Calculated properties

At the r2SCAN level, Ag2W2O7 (P-1) shows a magnetic moment of 0.00 μB/formula unit.
According to r2SCAN, In3O3(BO3) (Cm) has a total spin moment per formula unit of 0.00 μB.
At the PBE0 level, Cs2Rb3NaTa2O8 (R3) shows a net moment per formula unit of 0.00 μB.
At the r2SCAN+U+rVV10 level, RbMgFe2Br8 (P1) shows a total magnetic moment of 1.00 μB/formula unit.
At the r2SCAN level, CaFe4Al8 (I4/mmm) shows a net magnetic moment of 7.89 μB/formula unit.
At the PBE level, BaI2 (P42/mnm) shows a net magnetic moment of 0.00 μB/formula unit.
According to PBEsol, MgVF6 (Fm-3m) (remark: another spin order may be lower) has a total spin moment per formula unit of 1.00 μB.
According to HSE06+D3, K2LaBiSe4 (P2/m) has a net magnetisation per formula unit of 0.00 μB.
According to r2SCAN+U+rVV10, BiCoGeO5 (P21/c) has a magnetic moment per formula unit of 4.0 μB.
At the r2SCAN level, LiCaSb (Pnma) shows a total magnetic moment per formula unit of 0.00 μB.
According to r2SCAN, Nb2Sn (I4/mmm) has a total magnetic moment of 0.00 μB per formula unit.
According to r2SCAN, Nb5Sb4 (I4/m) has a total magnetic moment per formula unit of 0.00 μB.
At the HSE06 level, Li2Si2O5 (LS2) (Ccc2) shows a net magnetic moment of 0.00 μB per formula unit.
According to r2SCAN+rVV10, Mg3As2 (trimagnesium diarsenide) (I-42d) has a magnetic moment of 0.00 μB/formula unit.
At the HSE06+D3 level, Zn2SeS (P-4m2) shows a total spin moment of 0.00 μB/formula unit.
At the PBEsol level, Mn3Cr8Si5 (Pm-3m) (remark: doubtful; another spin order may be lower) shows a total magnetic moment of 3.99 μB per formula unit.
According to PBEsol, Nb3Be2B2 (Immm) has a total spin moment of 0.00 μB/formula unit.
According to r2SCAN+rVV10, ScInPb2 (P4/mmm) has a magnetic moment of 0.00 μB per formula unit.
At the r2SCAN level, Heusler FeCo2Ge shows a magnetic moment of 5.99 μB/formula unit.
At the r2SCAN level, Sc2MnNiAu8 (I4/mmm) (remark: another spin order may be lower) shows a magnetic moment of 4.79 μB per formula unit.
At the r2SCAN level, K2UO4 (potassium monouranate) (I4/mmm) shows a magnetic moment of 0.00 μB per formula unit.
According to r2SCAN, Rb2BrClF8 (Immm) has a total spin moment per formula unit of 0.00 μB.
At the r2SCAN level, Fe3Pt (I4/mmm) shows a net magnetic moment of 9.27 μB per formula unit.
At the PBEsol level, CdCo2Ge (Fm-3m) (remark: another spin order may be lower) shows a total spin moment of 0.53 μB/formula unit.
At the r2SCAN level, Sr2MnO3F (P4/nmm) shows a magnetic moment of 0.00 μB/formula unit.
According to rev-vdW-DF2, Mn2InGe (P4/mmm) (remark: another spin order may be lower) has a total spin moment per formula unit of 3.85 μB.
According to r2SCAN+rVV10, BaSb2O4 (Pbcn) has a net magnetic moment of 0.00 μB/formula unit.
At the r2SCAN+rVV10 level, LiZn4AlSi6S6 (Cmc21) shows a total spin moment per formula unit of 0.00 μB.
At the PBE level, FeCoPdAu (Pmmm) (remark: another spin order may be lower) shows a total magnetic moment per formula unit of 5.17 μB.
At the BLYP level, B2 NiMn (Pm-3m) shows a total magnetic moment of 4.28 μB/formula unit.
At the r2SCAN level, GdInSe2 (R-3m) shows a net magnetisation per formula unit of 0.00 μB.
According to r2SCAN+rVV10, Mg30HgZnSe32 (Pm-3m) has a net moment per formula unit of 0.00 μB.